Computed values

compound & space group & functional & remark & result \\
\hline
PbLiNaCl$_4$ & Imma & r²SCAN+rVV10 & - & conventional cell volume 716.2 Å³; number of formula units Z 4 \\
NbVO$_5$ & C2/m & MACE-MPA-0+D3(BJ) (machine-learned potential) & - & conventional cell volume 378.7 Å³; number of formula units Z 4 \\
PbSO & P2$_1$3 & r²SCAN & - & conventional cell volume (Z = 4) 216.0 Å³ \\
fcc Ir & Fm$\bar{3}$m & MACE-MPA-0 (machine-learned potential) & - & conventional cell volume 57.37 Å³; number of atoms in the cell 4 \\
SnLa$_4$SiGe$_4$ & P4/m & GGA-PBEsol & - & conventional cell volume 244.3 Å³; number of formula units Z 1 \\
BaPbCa$_2$SbBiS & I4mm & r²SCAN & - & conventional cell volume 482.5 Å³; number of atoms in the cell 14 \\
Al$_2$RhW & Cmmm & PET-OMat-S (machine-learned potential) & doubtful: it relaxed to a cell whose proportions differ from the given one's by over 8% & conventional cell volume (Z = 2) 115.9 Å³; volume per atom 14.49 Å³ \\
zinc-blende ZnS & - & GGA-PBE & - & conventional cell volume 162.4 Å³; number of formula units Z 4 \\
MgThNpO6 & P-31c, No. 163 & r²SCAN+U & - & conventional cell volume 252.9 Å³; number of atoms in the cell 18 \\
MnBe$_2$O$_3$ & Cmc2$_1$ & r²SCAN & - & conventional cell volume 203.5 Å³; number of formula units Z 4 \\
NiCo$_2$MoSi$_8$ & R3m & GGA-PBE & - & conventional cell volume (hexagonal axes) 494.0 Å³; number of formula units Z 3 \\
Al4AsBi3 & Pmm2 & r²SCAN & - & conventional cell volume (8 atoms) 236.8 Å³; volume per atom 29.60 Å³ \\
Si$_4$C$_3$Ge & I$\bar{4}$2m & GGA-PBEsol & - & conventional cell volume 200.0 Å³; number of atoms in the cell 16 \\
ZnHgMg$_2$Se$_4$ & I$\bar{4}$ & HSE12s & - & conventional cell volume 416.4 Å³; number of formula units Z 2 \\
BiZnSrH & P3m1 & r²SCAN & - & conventional cell volume 89.94 Å³; number of atoms in the cell 4; volume per atom 22.49 Å³ \\
SnTi$_2$ZrBa$_4$O$_{12}$ & P6$_3$mc & HSE & - & conventional cell volume 556.8 Å³; number of atoms in the cell 40 \\
Sn$_2$SbCl & R$\bar{3}$m & GGA-PBE & - & conventional cell volume (hexagonal axes) 368.7 Å³; number of formula units Z 3; volume per atom 30.72 Å³ \\
helvite (Mn$_4$Be$_3$Si$_3$O$_{12}$S) & - & HSEsol & - & conventional cell volume (46 atoms) 555.7 Å³ \\
WTaZrN$_3$ & P3m1 & GGA-PBEsol & - & conventional cell volume (6 atoms) 64.00 Å³; volume per atom 10.67 Å³ \\
NpPr$_2$O$_4$Se & R$\bar{3}$m & r²SCAN+U & - & conventional cell volume (hexagonal axes) 420.2 Å³; number of formula units Z 3 \\
LuHfTaO6 & P42nm & r²SCAN+D3(BJ)-ATM & - & conventional cell volume (Z = 2) 227.0 Å³ \\
HgYCsSe$_3$ & Cmcm & HSE & - & conventional cell volume (Z = 4) 772.0 Å³ \\
HfV2TiSi8 & Amm2 & GGA-PBEsol & - & conventional cell volume 332.0 Å³; number of formula units Z 2 \\
CoNi2Si6 & P-3m1 & GGA-PBE & - & conventional cell volume 117.9 Å³; number of atoms in the cell 9 \\
Tl4CdHgSi2Se8 & P-42m & r²SCAN & - & conventional cell volume 442.4 Å³; number of formula units Z 1; volume per atom 27.65 Å³ \\
La3GeS2 & C2/c & MACE-MPA-0 (machine-learned potential) & - & conventional cell volume (Z = 4) 655.6 Å³ \\
Ca3AgIn2 & P4/mmm & r²SCAN & - & conventional cell volume (Z = 1) 163.5 Å³ \\
PtS & P4$_2$/m & GGA-PBEsol & - & conventional cell volume 269.0 Å³; number of atoms in the cell 16 \\
Cs2InBr5 & Cmcm & r²SCAN+rVV10 & - & conventional cell volume 1261 Å³; number of formula units Z 4 \\
MoP & P6$_3$/mmc & r²SCAN-L & - & conventional cell volume (4 atoms) 58.51 Å³; volume per atom 14.63 Å³ \\
Ga$_2$CdGeN$_4$ & I$\bar{4}$2m & BLYP+D3 & - & conventional cell volume 206.5 Å³; number of atoms in the cell 16 \\
CoZr$_2$Ge & Pmc2$_1$ & GGA-PBEsol & - & conventional cell volume 137.8 Å³; number of atoms in the cell 8 \\